At the DFT (r2SCAN) level, tantalum hydride (TaH2) (No. 225) (remark: metallic, and in good metals electrons carry most of the heat) shows a K/G of 2.71, a compressional wave velocity of 4.86 km/s, a sound velocity vT (shear mode) of 2.41 km/s, an average acoustic velocity of 2.71 km/s, a Debye temperature TD of 409 K and a minimum lattice thermal conductivity of 1.4 W m⁻¹ K⁻¹.
According to SevenNet-l3i5 (machine-learned potential), strontium lanthanum silver silicide (SrLaAg2Si2) (No. 164) has a minimum optical phonon frequency ω_min at the Γ point (imaginary modes negative) of 73.32 cm⁻¹.
At the r2SCAN+rVV10 level, Y7BiP5 (Cmcm) shows a formation energy per atom of -1.66 eV per atom.
According to DFT (PBEsol), strontium uranium copper sulfide (Sr2UCu2S5) (No. 12) (shear strain of +1.5% between the [001] and [010] directions) has a magnetic moment per atom of 0.20 μ_B/atom.
At the r2SCAN+U level, nickel oxide (Ni3O4) (No. 65) shows a vibrational free energy F_vib at T = 50 K of 74 meV/atom, a vibrational free energy F_vib at T = 100 K of 73 meV/atom, a vibrational free energy F_vib at T = 200 K of 67 meV/atom, a vibrational free energy F_vib at T = 298 K of 55 meV/atom, a vibrational free energy F_vib at T = 600 K of -18 meV/atom and a vibrational free energy F_vib at T = 1000 K of -169 meV/atom.
According to HSE06+D3, zirconium tin oxide (ZrSnO4) (No. 13) has a formation energy per atom of -2.68 eV per atom.
At the DFT (r2SCAN) level, the Sr-Zn-Ga-Sn compound Sr2Zn4Ga3Sn (No. 115) (at 4 gigapascals) shows an atomic volume of 19.9 Å3/atom.
At the r2SCAN+rVV10 level, Ca(H2PO2)2 (No. 15) shows an effective electron mass at 2° to the c direction of 1.5 m₀, an electron effective mass along b of 3.4 m₀ and an effective electron mass at 2° to the a* axis of 7.0 m₀.
According to DFT (r2SCAN), the Y-Au-In compound YAuIn2 (No. 63) has a R(450 nm) of 57 %, a R(550 nm) of 58 %, a R(633 nm) of 59 % and a R(650 nm) of 59 %.
At the r2SCAN+rVV10 with HSE06 band edges level, a Ba-site vacancy in Ba6Te3SeS2 (No. 12) (Wyckoff site 8j, x = 0.25, y = 0.33, z = 0.73, optimal growth conditions for forming the defect) shows a ΔEf(q = -2) with the Fermi energy at the VBM of 3.68 eV.
According to DFT (r2SCAN), Nb3S4 (P63/m) (at 600 K) has a phonon frequency at which cumulative κ_lat reaches 50% of the total of 79 cm⁻¹ and a phonon frequency at which cumulative κ_lat reaches 90% of the total of 143 cm⁻¹.
At the DFT (r2SCAN) level, a (100)-oriented surface of Y-Au-Al compound Y3Au2Al (No. 123) (Au2Al-terminated, with 3 Y beneath) shows an electron work function of 4.37 eV.
According to r2SCAN+rVV10, the Ca-Ru compound Ca4Ru (No. 72) has a main component Vzz of the EFG tensor at Ru of -11.2 ×10²¹ V/m², a (Vxx − Vyy)/Vzz at the Ru site of 0.01, a Ru quadrupolar coupling magnitude of 124 MHz and a Ru NQR frequency ν_NQR (highest line) of 37.3 MHz.
At the r2SCAN + spin-orbit coupling level, free carriers (electrons) in Sr3AlHO4 (No. 140) shows a Seebeck coefficient at 900 K and a carrier concentration of 1e+18 cm⁻³ of -781 μV K⁻¹, a Seebeck coefficient at 900 K and a carrier concentration of 1e+19 cm⁻³ of -583 μV K⁻¹, a Seebeck coefficient at 900 K and a carrier concentration of 1e+20 cm⁻³ of -385 μV K⁻¹ and a Seebeck coefficient at 900 K and a carrier concentration of 1e+21 cm⁻³ of -192 μV K⁻¹.
According to DFT (r2SCAN), CsMg4P2As (No. 123) has a minimum optical phonon frequency ω_min at the Γ point (imaginary modes negative) of 40.52 cm⁻¹, a mean κ_lat (T = 300 K) of 3.144 W m⁻¹ K⁻¹, a 300 K lattice thermal conductivity (LTC) transverse to the c axis of 4.260 W m⁻¹ K⁻¹, a κph ∥ c at room temperature of 0.911 W m⁻¹ K⁻¹ and a κl,avg (300 K, no isotope scattering) of 3.211 W m⁻¹ K⁻¹.
At the r2SCAN+rVV10 with HSE06 band edges level, a cubic CaO(100)/α-Cr2O3(10-11) heterostructure shows a valence band offset of CaO with respect to Cr2O3 of -1.13 eV and a conduction band offset of CaO with respect to Cr2O3 of -0.361 eV.
At the HSE03 level, the Ru-Ir compound RuIr4 (No. 166) shows an atomic volume of 13.9 Å3/atom.
At the G0W0+BSE level, CsKH2S2 (Pm) (-1% biaxial strain in the (100) plane) shows a binding energy Eb of the lowest-energy direct exciton of 0.783 eV, an EX (lowest bright state) of 4.997 eV and a refractive index n at 589 nm with electron-hole interaction of 1.746.
According to hybrid DFT (HSE06), InGaPAs (No. 160) has a calculated E_gap of 0.76 eV.
According to r2SCAN+rVV10, P63/mmc AgCoO2(10-10) on I-42d CuGaSe2(101) has an interface separation energy of 0.745 J m⁻², a minimum distance across the interface d_min of 1.92 Å and an interface dipole of -0.544 eV.
At the DFT (r2SCAN) level, CaLaIr2Ga (Imm2) shows a free-carrier plasma energy without interband screening of 3.67 eV, a smallest eigenvalue of the unscreened plasma frequency tensor of 2.47 eV, a lowest plasmon energy ħω_pl of 12.27 eV, a solar absorptance at zero transmittance of 47 %, a T_lum (film thickness 10 nm) of 33 % and a hyperbolic spectral bandwidth Δ(ħω) of 0.00 eV.
At the DFT (r2SCAN) level, ordered Ag3In0.5Al0.5 (No. 123) shows a free-carrier plasma energy without interband screening of 8.21 eV, a −Re(ε)/Im(ε) at a wavelength of 633 nm of 2.2, a solar absorptance at zero transmittance of 18 %, a T_lum (film thickness 10 nm) of 37 %, a hyperbolic spectral bandwidth Δ(ħω) of 0.00 eV and an average interband ε₂ between 800 and 2500 nm of 17.
At the DFT (r2SCAN) level, RbK2Tb(PO4)2 (No. 164) shows an electron density-of-states effective mass of 0.48 m₀, a conduction-band effective DOS at room temperature of 8.4e+18 cm^-3, an energy offset of the second conduction band from the first of 0.22 eV, a hole eff. mass of 7.5 m₀, a hole DOS mass mdh of 15 m₀ and a hole effective density of states (Nv) at room temperature of 1.4e+21 cm^-3.
At the DFT (r2SCAN) level, a (010)-oriented surface of strontium tin sulfide (Sr2SnS5) (No. 18) (S-terminated, with SrS beneath) shows a half the trace of the surface stress tensor (tensile positive) of 0.0 N/m.
According to DFT (r2SCAN), the Ca-Pd-In compound Ca2PdIn6 (No. 164) has a free-carrier plasma energy without interband screening of 5.21 eV, a smallest eigenvalue of the unscreened plasma frequency tensor of 4.99 eV, a lowest plasmon energy ħω_pl of 11.29 eV, a −Re(ε)/Im(ε) at a wavelength of 633 nm of 0.98, a solar absorptance at zero transmittance of 28 % and a T_lum (film thickness 10 nm) of 31 %.
At the hybrid DFT (HSE06) level, C16H28N2O5 (No. 1) shows a calculated E_gap of 5.12 eV.
At the DFT (r2SCAN) level, Sm2Ta2O7Cl2 (C2/m) (remark: 4f levels left out) shows a hull distance of 0.0 meV/atom, a calculated density of 7.48 g/cm^3 and a formation energy E_f calculated with spin–orbit coupling (SOC) of -3.278 eV per atom.
According to PBEsol+DMFT at 600 K, paramagnetic, VO (Pm-3m) (double counting: following, bands: pbesol, kelvin: 600) has a DMFT-calculated electronic gap of the paramagnet of 0.0 eV, a DMFT mass enhancement 1/Z of 1.60, a DMFT electronic specific heat coefficient per formula unit of 5.3 mJ/(mol K²), a largest screened local moment along one axis from paramagnetic DMFT of 0.40 μ_B and a largest DMFT instantaneous local moment m_inst along the spin quantisation axis of 1.80 μ_B.
According to DFT (r2SCAN), a complex of interstitial H and interstitial H in o-HfO2 (No. 29) has a trap level Et − Ev (2+/0) of 2.99 eV and a trap level Et − Ev (0/2-) of 3.27 eV.
At the hybrid DFT (HSE06) level, ordered Ga0.25Al0.75P (No. 25) (biaxially strained by -0.75% in the (100) plane ({110} in cubic notation)) shows a calculated widest band gap in the vicinity of the Fermi level of 2.195 eV and a calculated electronic gap between occupied and empty levels of 2.195 eV.
According to DFT (r2SCAN), TmPt2Si (Pnma) has a total e–ph coupling constant of 0.42, a share of the total EPC constant due to the three lowest-frequency phonon branches of 24 %, a superconducting critical temperature Tc in the absence of 4f moments of 0.28 K, a superconducting transition temperature from an anisotropic calculation without 4f moments of 0.30 K, a critical temperature Tc from McMillan's formula with 4f magnetism ignored of 0.33 K and an Allen-Dynes superconducting critical temperature in the absence of 4f moments of 0.34 K.
According to DFT (r2SCAN), Pd14AuIn (Amm2) has a main component Vzz of the EFG tensor at In of 2.68 ×10²¹ V/m², a (Vxx − Vyy)/Vzz at the In site of 0.18, an In quadrupolar coupling magnitude of 50.0 MHz and an In NQR frequency ν_NQR (highest line) of 8.31 MHz.